DFT results

compound  space group  case  method  remark  defect formation energy E^f for a mid-gap Fermi level [eV]
monoclinic Ag2CdS3SeSn  Cm  missing Ag atom, in the growth that favours it most  r²SCAN+rVV10 with HSE06 band edges  -  0.54
InAsS3  Cmc21  interstitial As, in the growth that favours it most  r²SCAN+rVV10 with HSE06 band edges  further charges may be stable  1.37
Zr2N2Se  P63/mmc  Dy on Zr's site, in the growth that favours it most  r²SCAN with HSE06 band edges  -  0.66
luzonite Ga0.75Al0.25As  P-43m  C on the As site, in the growth that favours it most  r²SCAN with HSE06 band edges  -  1.34
tetragonal As4CdGeIn2  I-42m  antisite Cd on the In sublattice, in the growth that favours it most  r²SCAN+rVV10 with HSE06 band edges  -  0.41
orthorhombic Lu2O6W  P2_12_12_1  missing Lu atom, site 4a at 0.01 0.1 0.47, in the growth that favours it most  r²SCAN with HSE06 band edges  further charges may be stable  2.54
Be2SeS  I-42d  S vacancy, in the growth that favours it most  r²SCAN with HSE06 band edges  further charges may be stable  2.85
chalcopyrite silver gallium diselenide  -  Tm on the Ag site, in the growth that favours it most  r²SCAN+rVV10 with HSE06 band edges  further charges may be stable  1.80
Bi3ScO6  R-3  Zr on Sc's site, site 3b at 0 0 0.5, in the growth that favours it most  r²SCAN with HSE06 band edges  further charges may be stable  -0.22
X2-lutetium orthosilicate  C2/c  P on the Si site, in the growth that favours it most  r²SCAN with HSE06 band edges  further charges may be stable  -0.41
rhombohedral AuFO  R-3  S on the F site, in equilibrium with the phases into which the crystal would decompose  r²SCAN with HSE06 band edges  -  5.70
In7GeIrO8  F-43m  N on O's site, site 16e at 0.88 0.88 0.88, in the growth that favours it most  r²SCAN with HSE06 band edges  -  1.90
tetragonal AlCuHg2Se4  I-4  vanadium on the Cu site, in the growth that favours it most  r²SCAN+rVV10 with HSE06 band edges  further charges may be stable  1.14
PbSb2O6-type calcium metaantimonate  -  La on the Ca site, in the growth that favours it most  r²SCAN with HSE06 band edges  further charges may be stable  -1.09
monoclinic ordered SiSe1.5S0.5  Cm  H interstitial, in the growth that favours it most  r²SCAN+rVV10 with HSE06 band edges  -  1.91
orthorhombic ordered Mg0.5Zn0.5O  Pmc2_1  missing O atom, site 2a at 0 0.16 0.62, in the growth that favours it most  r²SCAN with HSE06 band edges  further charges may be stable  1.17